| compound | space group | functional | remark | result |
|---|---|---|---|---|
| FeS2O6F2 | C2, no. 5 | r2SCAN+U | - | net magnetisation per formula unit 0.00 μB |
| TiNiGa | P-62m, no. 189 | DFT (r2SCAN) | - | total spin moment 0.4 μB per formula unit |
| Mn6Sn2CN | C2/m, no. 12 | hybrid DFT (HSE06) | doubtful: it relaxed to a cell whose proportions differ from the given one's by over 8%; another spin order may be lower | magnetic moment 24.63 μB per formula unit |
| Hf4Fe3Ru | P4/mmm | DFT (r2SCAN) | - | net magnetic moment 0.00 μB per formula unit |
| Sm2CuO4 | Cmce, no. 64 | r2SCAN+U | 4f moments left out | total spin moment 0.00 μB/formula unit |
| Li2Pd | P6/mmm, no. 191 | r2SCAN+rVV10 | - | net magnetic moment 0.00 μB/formula unit |
| ZnCo3Fe7GeO16 | P1, no. 1 | r2SCAN+U | - | total magnetic moment 13.00 μB per formula unit |
| BiScSnO5 | C2/c, no. 15 | r2SCAN+rVV10 | - | magnetic moment 0.00 μB/formula unit |
| CsAu3Ge | P4mm, no. 99 | DFT (r2SCAN) | - | magnetic moment per formula unit 0.00 μB |
| TiCrO2Cl2 | Pmm2, no. 25 | rVV10 | another spin order may be lower | net magnetic moment 4.00 μB per formula unit |
| GdRu2Ge2 | I4/mmm, no. 139 | LDA+SOC | - | net magnetic moment 6.97 μB per formula unit |
| CaGeO3 wollastonite | - | r2SCANh | - | net moment per formula unit 0.00 μB |
| Mn4AuZn3 | P4/mmm, no. 123 | LAK | another spin order may be lower | magnetic moment per formula unit 15.45 μB |
| Sc4As2S3 | R-3m, no. 166 | r2SCAN+rVV10 | - | magnetic moment per formula unit 0.00 μB |
| CsCuPdF6 | C2/c | DFT (r2SCAN) | - | total spin moment 0.00 μB per formula unit |
| NpP | Pm-3m, no. 221 | PBEsol+SOC | another spin order may be lower | magnetic moment per formula unit 3.37 μB |
| CoNi4 | Immm, no. 71 | SOGGA | another spin order may be lower | net magnetic moment 4.18 μB per formula unit |
| Sc5In | Cm, no. 8 | DFT (r2SCAN) | - | total spin moment 0.00 μB/formula unit |
| SrVOSe2 | C2/m, no. 12 | DFT (r2SCAN) | - | magnetic moment 1.13 μB per formula unit |
| ZnScN | P63/mmc | DFT (r2SCAN) | the magnetic order is undecided | total magnetic moment per formula unit 0.07 μB |
| TlSbF6 | R-3m, no. 166 | r2SCAN+rVV10 | - | net moment 0.00 μB/formula unit |
| CuMg4Zn12Be2AlTe20 | P1, no. 1 | DFT (r2SCAN) | - | total spin moment per formula unit 0.00 μB |
| Cs3Sr2CaBi3 | Pmmn, no. 59 | r2SCAN+rVV10 | - | magnetic moment 0.00 μB/formula unit |
| Ba2BiFeSe5 | Pnma, no. 62 | r2SCAN+rVV10 | - | total spin moment per formula unit 0.00 μB |
| MnTiN | P4/mmm | DFT-PBEsol | - | total magnetic moment 0.37 μB/formula unit |
| Ti4CuGa3Ge2 | P2/m, no. 10 | DFT (r2SCAN) | - | magnetic moment 0.00 μB/formula unit |
| CoFe(PO4)2 | P2_1/m, no. 11 | r2SCAN+U | - | magnetic moment 0.00 μB per formula unit |
| SrCuScTe3 | Cmcm, no. 63 | HSE06+D3 | - | net magnetisation per formula unit 0.00 μB |
| Gd2Ga3Al7 | P6322 | PBE+U | - | magnetic moment 0.00 μB/formula unit |
| Ba2AgScO4 | P4/mmm, no. 123 | r2SCAN+rVV10 | - | net magnetic moment 0.00 μB per formula unit |
| ScClF2 | Cmcm | HSE06+D3 | - | net moment 0.00 μB/formula unit |
| K4NaMn6Sb6 | I4/mmm, no. 139 | DFT-PBE | - | total magnetic moment per formula unit 0.00 μB |